First-principles data

Formula, Space group, Method, Result
AgAuCaLa, "F-43m, cubic", r2SCAN+SOC, volume of the conventional unit cell (Z = 4) 408.1 Å³; volume per atom 25.51 Å³
Zn₃PtLi, "Cmcm, orthorhombic", r2SCAN, volume of the conventional unit cell 274.8 Å³; number of atoms in the cell 20
B-phase VO₂, -, PET-OMat-S (machine-learned potential), volume of the conventional unit cell 288.4 Å³; number of formula units Z 8; volume per atom 12.02 Å³
Al₅W₃, "Pmmm, orthorhombic", r2SCAN, volume of the conventional unit cell (Z = 1) 120.3 Å³
Al₄CuAu, "Cccm, orthorhombic", PBE, volume of the conventional unit cell 394.2 Å³; number of atoms in the cell 24
ZnLi₂O₂, "I2₁2₁2₁, orthorhombic", r2SCAN, volume of the conventional unit cell 195.2 Å³; number of formula units Z 4
Pd₇Te₃, "C2/m, monoclinic", r2SCAN, volume of the conventional unit cell (20 atoms) 358.4 Å³
BaSn3S4, Cmmm, AM05, volume of the conventional unit cell 424.7 Å³; number of atoms in the cell 16
Bi₂ScCa, "R-3m, rhombohedral", r2SCAN+rVV10, "volume of the conventional unit cell (hexagonal axes, Z = 3) 359.9 Å³"
AgCu₃Co₄, "P-6m2, hexagonal", PET-OMat-S (machine-learned potential), volume of the conventional unit cell 97.22 Å³; number of atoms in the cell 8
Ga₆P₅As, "Pmm2, orthorhombic", GFN1-xTB (tight binding), volume of the conventional unit cell 272.9 Å³; number of atoms in the cell 12; volume per atom 22.74 Å³
AlGaInSb₃, "P3m1, trigonal", PET-MAD-S 1.6 (machine-learned potential), volume of the conventional unit cell (Z = 1) 186.6 Å³; volume per atom 31.10 Å³
Sn₃Ba₂O₈, "C2/m, monoclinic", PBEsol+D3, volume of the conventional unit cell (Z = 2) 420.5 Å³
HfMg₃O₅, "Pc, monoclinic", r2SCAN, volume of the conventional unit cell (72 atoms) 758.2 Å³; volume per atom 10.53 Å³
AgNiSr₃, "C2/m, monoclinic", PBEsol, volume of the conventional unit cell (Z = 4) 665.6 Å³; volume per atom 33.28 Å³
CuBiAgO₄, "Imma, orthorhombic", r2SCAN+U, volume of the conventional unit cell 382.5 Å³; number of atoms in the cell 28
Al₃P₂As, "P3m1, trigonal", PBEsol, volume of the conventional unit cell (6 atoms) 127.3 Å³
Sr3CuAg3, C2/m, r2SCAN, volume of the conventional unit cell 799.1 Å³; number of atoms in the cell 28
Rh₂YB₂C, "Fmmm, orthorhombic", HSE06, volume of the conventional unit cell 290.4 Å³; number of atoms in the cell 24
WMo₃Te₄Se₄, "Pm, monoclinic", r2SCAN+D3(BJ), volume of the conventional unit cell 276.3 Å³; number of formula units Z 1; volume per atom 23.02 Å³
Hg₂STe, "P3m1, trigonal", PBEsol0+SOC, volume of the conventional unit cell 347.4 Å³; number of formula units Z 3
VLiNBr, "P-6m2, hexagonal", PBE+D3(BJ), volume of the conventional unit cell (Z = 2) 99.17 Å³
ZrAl₃, "P4/mmm, tetragonal", r2SCAN, volume of the conventional unit cell 70.85 Å³; number of atoms in the cell 4
Ta₂CN, "P4/mmm, tetragonal", PET-OMAD-S (machine-learned potential), volume of the conventional unit cell (Z = 1) 42.76 Å³